We ran r2SCAN on Ni2Pt3Ge (Cmmm) and found that its computed band gap is 0.00 eV.
When Dy4Si2O7S3 (I41/amd) is calculated with HSE06 (remark: 4f levels left out), the computed band gap is 3.61 eV.
We ran DD-r2SCANH with spin-orbit coupling on PbP2S6 (Fdd2) and found that its computed band gap is 2.82 eV.
We ran r2SCAN on the AuNaC2(110) surface (P4/mmm) (10.5 Å film) and found that its computed band gap is 1.68 eV.
We ran SCAN on CoSi (Pnma) (+2.4% biaxial strain in the (001) plane, other dimensions held) and found that its computed band gap is 0.00 eV.
When AgRuSc2C (P4/mmm) is calculated with LAK, the computed band gap is 0.00 eV.
When antifluorite Rb2O is calculated with PBE0-1/3, the computed band gap is 4.06 eV.
We ran r2SCAN on TaTiYO6 (P21/c) and found that its computed band gap is 3.93 eV.
When Ca2SSe (P4/mmm) (-0.75% biaxial strain in the (001) plane) is calculated with TASK, the computed band gap is 3.58 eV.
We ran r2SCAN0 on tetragonal LaOCl (P4/nmm) and found that its computed band gap is 6.79 eV.
When HgNaIF2 (P21/m) is calculated with HSE06, the computed band gap is 2.80 eV.
We ran r2SCAN+rVV10 on Ce3SbSe2 (P-3m1) and found that its computed band gap is 0.00 eV.